Calculated properties

Task: estimate the r2SCAN+rVV10 with HSE06 band edges result for orthorhombic Ba2ZnAs2(010) on top of zircon-type YVO4(100).
Answer: VBO (film relative to the substrate) 3.93 eV and CBO (film relative to the substrate) 0.59 eV

Task: estimate the r2SCAN+rVV10 with HSE06 band edges result for P42/nmc ZrO2(001) on 4H SiC(11-20).
Answer: VBO (film relative to the substrate) -2.97 eV and CBO (film relative to the substrate) -0.419 eV